DFT results

Ce-Mg-Zn compound CeMgZn2 (space group Fm-3m) | r²SCAN | electronic density of states at the Fermi level N(EF): 0.70 per eV per atom
Y8P4S3 (space group C2/m) | r²SCAN | wavelength of the reflectance dip: 570 nm | reflectance at the dip: 16 %
ordered Sn0.5Si0.5O2 (space group Cmmm) | r²SCAN | G_Hill: 140.7 GPa | E_VRH: 357.5 GPa | Hill-averaged Poisson ratio: 0.270 | longitudinal wave velocity of the polycrystalline aggregate: 8.689 km s⁻¹ | speed of sound (shear waves, polycrystal): 4.874 km s⁻¹
BeCrSnF6 (beryllium chromium tin fluoride) (space group P1) | r2SCAN+U+rVV10 | calculated smallest valence-to-conduction band separation at the same k-point: 2.52 eV | calculated fundamental gap including spin–orbit effects: 2.44 eV
Al3O3N (space group Pnma) | r²SCAN | nearest-neighbour Al–N distance: 1.81 Å | nearest-neighbour Al–O distance: 1.83 Å
GaP0.745As0.255 (space group F-43m), configurationally random alloy | r²SCAN | ΔHf: -0.50 eV atom⁻¹
Ag-Au-Zn-Al compound AgAu4ZnAl2 (space group R-3m) | r²SCAN | interband contribution to ε2 at 3 eV: 8.2 | interband contribution to ε2 at 5 eV: 3.4
Ca-Sc-Zn compound CaSc5Zn6 (space group Immm) | r²SCAN | reflectance at 450 nm: 47 % | reflectance at 550 nm: 47 % | reflectance at 633 nm: 50 % | reflectance at 650 nm: 50 %
Mg-Pd-Zn compound Mg4PdZn2 (space group R-3m) | r2SCAN+SOC (remark: doubtful: it includes the strain energy of another functional's geometry) | ΔHf: -0.24 eV atom⁻¹
ZrSi2S6 (space group C2/c) | r2SCAN+rVV10 | calculated band gap: 1.58 eV
Sr-Au-Al compound Sr3Au2Al7 (space group R-3m) | r²SCAN | electronic density of states N(EF) with SO coupling: 0.42 per eV per atom
Zr4S2Se5Te (space group P3m1), +0.75% biaxial strain in the (0001) plane | r2SCAN+D3(BJ) | DOS near EF (about ±0.4 eV): 0.209 states/eV per atom | E_strained − E_unstrained: 1.156 meV atom⁻¹ | average in-plane normal stress (+ tensile, − compressive): 1.014 GPa